DFT results

Crystal & Space group & Case & Functional & Result \\
\hline
UAsS & P4/nmm & species: ice, start: crystal & PBE & exothermicity of the reaction with ice 0.55 eV per molecule; mass of H₂O taken up from ice in the first step relative to the material's initial mass 5.2 % \\
RaB$_{2}$S$_{4}$ & P4/n & temperature: 300 & r2SCAN+rVV10 & highest principal lattice thermal conductivity (LTC) at 300 K from an r2SCAN phonon BTE calculation 15.12 W m⁻¹ K⁻¹; lattice thermal conductivity along the least conductive direction at 300 K (dispersion-corrected r2SCAN) 2.21 W m⁻¹ K⁻¹; r2SCAN+rVV10 anisotropy ratio (max/min) of the lattice thermal conductivity at 300 K 6.8; isotopically pure average lattice thermal conductivity at 300 K (r2SCAN, BTE) 6.82 W m⁻¹ K⁻¹; r2SCAN+vdW average phonon linewidth-to-frequency ratio at 300 K 1.8 %; wave-like tunneling fraction of the lattice thermal conductivity at 300 K from the Boltzmann transport equation with r2SCAN 2 % \\
calcium thiocyanate & C2/c & - & r2SCAN & clamped-ion dielectric permittivity ε(∞) 3.60 \\
Lu4Ag3F15 & P-6 & - & HSE06 & formation enthalpy -3.36 eV per atom \\